## Hf2Co3Sn2 in R3m
DFT-r2SCAN results
states at the Fermi level: 0.55 per eV per atom